DFT results

| compound | space group | functional | zz component of the Ba electric-field-gradient tensor in its principal axis system [×10²¹ V/m²] | asymmetry parameter of the electric field gradient at Ba | magnitude of the Ba quadrupole coupling constant [MHz] | highest zero-field quadrupole resonance frequency of the Ba nuclei [MHz] | zz component of the Cu electric-field-gradient tensor in its principal axis system [×10²¹ V/m²] | asymmetry parameter of the electric field gradient at Cu |
|---|---|---|---|---|---|---|---|---|
| orthorhombic BaCu₂Zn | Pmmn, orthorhombic | r²SCAN | -13.1 | 0.08 | 74.5 | 37.3 | 6.81 | 0.09 |